{"formula": "RhSeF", "sg": "P3m1, No. 156", "case": "conduction electrons", "xc": "HSE06+SOC", "maximum power factor divided by relaxation time at 300 K [×10¹⁰ W/(m K² s)]": 6.4, "maximum power factor divided by relaxation time at 600 K [×10¹⁰ W/(m K² s)]": 29, "maximum power factor divided by relaxation time at 900 K [×10¹⁰ W/(m K² s)]": 60}
{"formula": "MgZn₂O₃", "sg": "P3̄m1, No. 164", "case": "free holes", "xc": "r2SCAN+SOC", "maximum power factor divided by relaxation time at 300 K [×10¹⁰ W/(m K² s)]": 42, "maximum power factor divided by relaxation time at 600 K [×10¹⁰ W/(m K² s)]": 100, "maximum power factor divided by relaxation time at 900 K [×10¹⁰ W/(m K² s)]": 130}
{"formula": "PtS₂", "sg": "R3̄m, No. 166", "case": "conduction electrons", "xc": "HSE06+SOC", "peak relaxation-time-normalized power factor at 300 K with S at least 100 μV K⁻¹ in absolute value [×10¹⁰ W/(m K² s)]": 32}
{"formula": "Ba₃Al₂S₆", "sg": "C2/c, No. 15", "case": "conduction electrons", "xc": "HSE06+SOC", "maximum power factor divided by relaxation time at 300 K [×10¹⁰ W/(m K² s)]": 7.7, "maximum power factor divided by relaxation time at 600 K [×10¹⁰ W/(m K² s)]": 14, "maximum power factor divided by relaxation time at 900 K [×10¹⁰ W/(m K² s)]": 18}
{"formula": "Ag₂HgGeTeS₃", "sg": "Cm, No. 8", "case": "free holes", "xc": "r2SCAN+SOC", "remark": "The undoped crystal's own electrons and holes change the coefficient by 10 μV/K or more up to 10¹⁸ per cm³ at 300 K, up to 10¹⁹ at 600 K and up to 10²⁰ at 900 K, and the second set's often at heavier doping and lower temperature too. Those values, of which some even have their sign reversed, hang on the gap, and on giving electrons and holes the same relaxation time. r2SCAN usually makes a gap too narrow. HSE06 gives these bands a gap of 0.80 eV", "maximum power factor divided by relaxation time at 300 K [×10¹⁰ W/(m K² s)]": 15, "maximum power factor divided by relaxation time at 600 K [×10¹⁰ W/(m K² s)]": 31, "maximum power factor divided by relaxation time at 900 K [×10¹⁰ W/(m K² s)]": 42}
{"formula": "tetragonal inverse spinel Mg₂SnO₄", "case": "conduction electrons", "xc": "HSE06+SOC", "maximum power factor divided by relaxation time at 300 K [×10¹⁰ W/(m K² s)]": 2.4, "maximum power factor divided by relaxation time at 600 K [×10¹⁰ W/(m K² s)]": 6.8, "maximum power factor divided by relaxation time at 900 K [×10¹⁰ W/(m K² s)]": 12}
{"formula": "ErPdP", "sg": "Pnma, No. 62", "case": "free holes", "xc": "r2SCAN+SOC", "remark": "The undoped crystal's own electrons and holes change the coefficient by 10 μV/K or more up to 10¹⁹ per cm³ at 300 K, up to 10²⁰ at 600 K and up to 10²⁰ at 900 K, and the second set's often at heavier doping and lower temperature too. Those values, of which some even have their sign reversed, hang on the overlap, and on giving electrons and holes the same relaxation time. r2SCAN can close a real gap. In the DFT code and without spin-orbit coupling, HSE06 gives these bands no gap", "maximum power factor divided by relaxation time at 300 K [×10¹⁰ W/(m K² s)]": 4.9, "maximum power factor divided by relaxation time at 600 K [×10¹⁰ W/(m K² s)]": 5.7, "maximum power factor divided by relaxation time at 900 K [×10¹⁰ W/(m K² s)]": 7.6}
{"formula": "NaH", "sg": "Fm-3m", "case": "electrons", "xc": "HSE06+SOC", "maximum power factor divided by relaxation time at 300 K [×10¹⁰ W/(m K² s)]": 17, "maximum power factor divided by relaxation time at 600 K [×10¹⁰ W/(m K² s)]": 46, "maximum power factor divided by relaxation time at 900 K [×10¹⁰ W/(m K² s)]": 83}
{"formula": "SrBi₂O₄", "sg": "R3̄m, No. 166", "case": "free holes", "xc": "HSE06+SOC", "maximum power factor divided by relaxation time at 300 K [×10¹⁰ W/(m K² s)]": 12, "maximum power factor divided by relaxation time at 600 K [×10¹⁰ W/(m K² s)]": 29, "maximum power factor divided by relaxation time at 900 K [×10¹⁰ W/(m K² s)]": 45}
{"formula": "Mg2Sn2AsP3", "sg": "C2", "case": "holes", "xc": "r2SCAN+SOC", "maximum power factor divided by relaxation time at 300 K [×10¹⁰ W/(m K² s)]": 14, "maximum power factor divided by relaxation time at 600 K [×10¹⁰ W/(m K² s)]": 43, "maximum power factor divided by relaxation time at 900 K [×10¹⁰ W/(m K² s)]": 69}
{"formula": "LaAsS", "sg": "Pnma, No. 62", "case": "conduction electrons", "xc": "r2SCAN+SOC", "remark": "The undoped crystal's own electrons and holes change the coefficient by 10 μV/K or more up to 10¹⁸ per cm³ at 300 K, up to 10¹⁹ at 600 K and up to 10²⁰ at 900 K, and the second set's often at heavier doping and lower temperature too. Those values hang on the gap, and on giving electrons and holes the same relaxation time. r2SCAN usually makes a gap too narrow. HSE06 gives these bands a gap of 0.10 eV", "maximum power factor divided by relaxation time at 300 K [×10¹⁰ W/(m K² s)]": 13, "maximum power factor divided by relaxation time at 600 K [×10¹⁰ W/(m K² s)]": 21, "maximum power factor divided by relaxation time at 900 K [×10¹⁰ W/(m K² s)]": 34}
{"formula": "Ba₃Lu₄O₉", "sg": "R3, No. 146", "case": "conduction electrons", "xc": "r2SCAN+SOC", "maximum power factor divided by relaxation time at 300 K [×10¹⁰ W/(m K² s)]": 9.0, "maximum power factor divided by relaxation time at 600 K [×10¹⁰ W/(m K² s)]": 14, "maximum power factor divided by relaxation time at 900 K [×10¹⁰ W/(m K² s)]": 16}